Simulation summary

At the r2SCAN meta-GGA level, NdTm₃S₆ (#11) shows a conduction-band effective mass of 0.69 m_0.

At the r2SCAN+rVV10 level, Ra(PF₆)₂ (#1) shows a conduction-band effective mass of 0.64 m_0.

According to r2SCAN meta-GGA, Mg2Cd3HgSe6 (P3m1) has a conduction-band effective mass of 0.11 m_0.

According to r2SCAN meta-GGA, K₂PbHgF₈ (#10) has a conduction-band effective mass of 1.10 m_0.

At the r2SCAN+U level, Co2ScSbO6 (R3) shows a conduction-band effective mass of 0.54 m_0.

At the r2SCAN meta-GGA level, NaCu2AsSe4 (I-42m) shows a conduction-band effective mass of 0.16 m_0.

At the r2SCAN+rVV10 level, C₉H₂₁ClF₃N₃Si (#161) shows a conduction-band effective mass of 2.10 m_0.

At the DFT (PBEsol) level, KRbSrZn₂Se₄ (#8) shows a conduction-band effective mass of 0.21 m_0.

According to r2SCAN+U, NaNiRhCl₆ (#163) has a conduction-band effective mass of 13.00 m_0.

At the r2SCAN+rVV10 level, C₁₈H₂₀N₂O₄S₂ (#2) shows a conduction-band effective mass of 3.00 m_0.

At the r2SCAN meta-GGA level, K₂Li₂HfSe₄ (#12) (remark: doubtful) shows a conduction-band effective mass of 0.48 m_0.

According to PBEsol+D3(BJ), C₄H₁₅B₁₁Br₆Ge (#2) has a conduction-band effective mass of 1.07 m_0.